DFT results

Ba2ZnBr2Cl4 (I4/mmm) was studied in r2SCAN+rVV10, where its cell volume equals 485.3 Å³ and its number of atoms in the cell equals 18.

VMoGe4 (Cmme) was studied in PBEsol, where its cell volume V (Z = 4) equals 349.6 Å³.

Within PBE, ZnSiN2 (R-3m) is found to have a unit cell volume (hexagonal axes) of 105.7 Å³, a number of atoms in the cell of 12 and a volume per atom of 8.806 Å³.

Zr2Ge2N5 (P-3m1) was studied in r2SCAN, where its unit cell volume equals 109.9 Å³ and its number of formula units Z equals 1.

Within r2SCAN, SrInAs (P4/nmm) is found to have a volume of the unit cell (6 atoms) of 184.7 Å³.

FePtPdNi (Pmmm) was studied in MACE-MPA-0 (machine-learned potential), where its unit-cell volume (Z = 1) equals 54.81 Å³.

Within SOGGA, Zr2AgZn (P4/mmm) is found to have a volume of the unit cell of 73.28 Å³ and a number of atoms in the cell of 4.

MgZr(CN2)3 (P6322) was studied in r2SCAN, where its unit cell volume equals 301.4 Å³ and its number of formula units Z equals 2.